First-principles data

Q: What does r²SCAN+rVV10 give for AgY$_{2}$Se [R$\bar{3}$m, #166]?
A: The absorption of a small sphere in water (400 to 700 nm) is 24 μm²/μm³ and the absorption of a small sphere in water (700 to 1350 nm) is 13 μm²/μm³.

Task: estimate the GGA-PBEsol result for Mg4ZnO5 [I4/mmm].
Answer: lowest optical phonon at the zone centre (negative if imaginary) 130.6 cm⁻¹, mean electronic relative permittivity 3.560, mean lattice thermal conductivity at 300 K 20.05 W/(m K), lattice thermal conductivity across the c axis at 300 K 22.41 W/(m K), mean lattice thermal conductivity at 300 K with a single isotope of each element 20.92 W/(m K) and long-wavelength refractive index (mean over directions) 1.887

Task: estimate the DD-r²SCANH result for C2S (Ca$_{2}$SiO$_{4}$) [Pbam, #55].
Answer: calculated band gap 6.54 eV

Task: estimate the r²SCAN+rVV10 with HSE06 band edges result for the S vacancy (VS) in ordered Mg$_{0.2}$Cd$_{0.8}$S [R3m, #160] (3a site (0, 0, 0.15), most favorable growth conditions for the defect).
Answer: formation energy with Fermi level at valence band top (charge +2) -0.89 eV, formation energy with Fermi level at valence band top (charge +1) 0.62 eV, formation energy with Fermi level at valence band top (charge 0) 1.17 eV, formation energy with Fermi level at valence band top (charge -1) 3.67 eV and formation energy with Fermi level at valence band top (charge -2) 6.39 eV

Task: estimate the r²SCAN result for Ni$_{21}$Ge$_{2}$B$_{6}$ [Fm$\bar{3}$m, #225].
Answer: states at the Fermi level 0.56 per eV per atom

Task: estimate the r²SCAN result for a (001)-oriented Ti$_{3}$AlYCa$_{3}$O$_{12}$ surface [P1, #1].
Answer: surface energy 1.37 J/m²

Q: What does GGA-PBEsol give for Al$_{3}$In$_{3}$NP$_{5}$ [P3m1, #156] (uniaxial strain ∥ [1$\bar{1}$00]: +1.5%, transverse dimensions constant)?
A: The lowest optical phonon at the zone centre (negative if imaginary) is 37.41 cm⁻¹.

Q: What does r²SCAN give for AlPd$_{2}$Sr [R$\bar{3}$m, #166]?
A: The plasma frequency is 5.66 eV, the rms Fermi velocity is 8.24 ×10⁵ m/s, the resistivity times mean free path is 13.3 ×10⁻¹⁶ Ω m², the lowest plasma frequency is 2.89 eV, the highest plasma frequency is 6.63 eV and the resistivity times mean free path along best axis is 9.94 ×10⁻¹⁶ Ω m².

Task: estimate the r²SCAN result for AlMoW$_{3}$ [C2/m, #12].
Answer: states at Fermi level with spin-orbit coupling 0.50 per eV per atom

Q: What does r²SCAN+D3(BJ)-ATM give for rhombohedral perovskite potassium niobium oxide (+3% [11$\bar{2}$0]/[1$\bar{1}$00] shear strain)?
A: The lowest optical phonon at the zone centre (negative if imaginary) is 165.2 cm⁻¹, the mean electronic relative permittivity is 4.939 and the long-wavelength refractive index (mean over directions) is 2.222.
Measurements on unstrained KNbO3 (Amm2) find an electronic permittivity of 4.69 and a refractive index of 2.33 (at 633 nm).

Q: What does SevenNet-0+D3(BJ) (machine-learned potential) give for P on the Se site (PSe) in ordered Sb$_{2}$Se$_{0.5}$Te$_{2.5}$ [R3m, #160] (sublattice concentration 1/4)?
A: The substitution energy is 0.86 eV.

Q: What does r²SCAN give for Ag$_{2}$MgY$_{2}$ [P4/mbm, #127]?
A: The reflectance (450 nm) is 54 %, the reflectance (550 nm) is 54 %, the reflectance (633 nm) is 58 % and the reflectance (650 nm) is 58 %.

Q: What does r²SCAN+rVV10 give for ReBi$_{8}$As$_{7}$S$_{24}$ [P1, #1]?
A: The energy of formation is -0.25 eV per atom.

Q: What does r²SCAN give for Al$_{22}$Mg$_{7}$O$_{40}$ [Cm, #8]?
A: The calculated band gap is 4.56 eV.

Q: What does HSE12 give for HfScMg [P3m1, #156]?
A: The lowest optical phonon at the zone centre (negative if imaginary) is 98.52 cm⁻¹.

Task: estimate the r²SCAN result for Sc$_{2}$MnSe$_{2}$S$_{2}$ [Cm, #8].
Answer: net moment 0.00 μB per atom